DFT-PBEsol gives ZrAuIn (space group F-43m) a lowest ω$_{opt}$(Γ) (< 0 if imaginary) of 155.6 cm⁻¹, a mean linear expansion coefficient α at room temperature of 8.345 ×10⁻⁶ K⁻¹, a Grüneisen constant γ at room temperature of 1.680, a heat capacity C$_p$ at room temperature of 72.78 J/(mol K) and an entropy at 298.15 K of 112.29 J/(mol K). PBEsol+DMFT gives Ti$_4$Ag$_5$Au (space group No. 38) a γ of 49.48 mJ/(mol K²).